DFT results

formula, symmetry, theory, result
trigonal PbGe₂Si₉C₁₂, "P3m1, trigonal", GGA-PBEsol, conventional cell volume (Z = 1) 268.1 Å³
Lu2O3, P6/mmm, MACE-MPA-0 (machine-learned potential), conventional cell volume (Z = 1) 85.93 Å³
BaSrHfTiO6, Pmmm, SevenNet-l3i5 (machine-learned potential), unit cell volume 136.1 Å³; number of formula units Z 1
tetragonal Y₅Si₂B₈, "P4/mbm, tetragonal", r²SCAN, cell volume V 425.4 Å³; number of formula units Z 2
cubic Tl₂SiCl₆, "Fm3̄m, cubic", r2SCAN+rVV10, volume of the unit cell (Z = 4) 881.3 Å³; volume per atom 24.48 Å³
cubic Sn₇C, "P4̄3m, cubic", PBE+D3(BJ), conventional cell volume (Z = 1) 241.7 Å³
rhombohedral RbMnBr₂Cl₂, "R3̄, rhombohedral", GGA-PBE, unit cell volume (hexagonal axes) 1732 Å³; number of atoms in the cell 54
rhombohedral RbCeTe₂, "R3̄m, rhombohedral", GGA-PBE, volume of the unit cell (hexagonal axes) 492.1 Å³; number of formula units Z 3
tetragonal Cu₂In₅Sn, "P4mm, tetragonal", BLYP, volume of the unit cell 207.5 Å³; number of formula units Z 1
monoclinic InGa₃Se₄Te₂, "Cm, monoclinic", HSE06, unit cell volume 585.7 Å³; number of atoms in the cell 20
L10 CoPt, "P4/mmm, tetragonal", GGA-PBEsol, volume of the unit cell 25.90 Å³; number of atoms in the cell 2
tetragonal LaTiNi₂Zn, "I4̄m2, tetragonal", GGA-PBEsol, conventional cell volume 168.2 Å³; number of formula units Z 2; volume per atom 16.82 Å³
cubic ScCu₄Au, "F4̄3m, cubic", r²SCAN, unit cell volume 329.8 Å³; number of formula units Z 4
monoclinic Pd₂CoNiGe₂Si₂, "Pm, monoclinic", GGA-PBE, cell volume 114.5 Å³; number of atoms in the cell 8; volume per atom 14.31 Å³
cubic Mg₆Tl₂N, "Fm3̄m, cubic", HSE06, volume of the conventional unit cell 700.9 Å³; number of formula units Z 4
beta-OsP4, P-1, r²SCAN, cell volume V (15 atoms) 234.6 Å³
rhombohedral Mg₂AsCl, "R3m, rhombohedral", PET-OMat-S+D3(BJ) (machine-learned potential), cell volume (hexagonal axes) 304.3 Å³; number of formula units Z 3; volume per atom 25.36 Å³
MgV2P2O10, C2/m, GGA-PBEsol, volume of the conventional unit cell (30 atoms) 350.5 Å³
orthorhombic LaPtSi, "Fdd2, orthorhombic", MACE-MPA-0 (machine-learned potential), unit-cell volume 542.7 Å³; number of atoms in the cell 24; volume per atom 22.61 Å³
Ca4BiS2Cl, I4/mmm, OFR2, volume of the conventional unit cell (Z = 2) 410.1 Å³
rhombohedral AsI₃ (arsenous iodide), "R3̄, rhombohedral", HSE06+D3, unit cell volume (hexagonal axes) 855.8 Å³; number of atoms in the cell 24
cubic LuIrH₃, "Pm3̄m, cubic", GGA-PBE, conventional cell volume 48.45 Å³; number of atoms in the cell 5
Re2RuZn2P3, I4mm, r2SCAN+rVV10, conventional cell volume (Z = 2) 221.8 Å³
trigonal SrHfWO₆, "P3̄1c, trigonal", r²SCAN, volume of the unit cell (Z = 2) 261.5 Å³; volume per atom 14.53 Å³
Zr3CdC, Pm-3m, HSE06, volume of the unit cell 94.34 Å³; number of formula units Z 1
rhombohedral K₄Se₃, "R3̄m, rhombohedral", r2SCAN+rVV10, "unit cell volume (hexagonal axes, Z = 3) 715.7 Å³"
tetragonal Ta₂FeRh₉, "P4/mmm, tetragonal", r²SCAN, volume of the conventional unit cell 169.7 Å³; number of formula units Z 1; volume per atom 14.14 Å³
tetragonal In₃Se, "I4/mmm, tetragonal", r²SCAN, conventional cell volume (16 atoms) 424.0 Å³
nevskite (bismuth monoselenide), -, LDA, cell volume (Z = 6) 338.1 Å³
orthorhombic HfTiO₂, "Imm2, orthorhombic", r2SCAN+U, conventional cell volume (8 atoms) 87.12 Å³; volume per atom 10.89 Å³
monoclinic ZrTiTe₄, "P2/m, monoclinic", rev-vdW-DF2, volume of the unit cell (6 atoms) 169.1 Å³
orthorhombic CsGd₂Cu₃S₅, "Cmcm, orthorhombic", r²SCAN, cell volume 953.0 Å³; number of atoms in the cell 44; volume per atom 21.66 Å³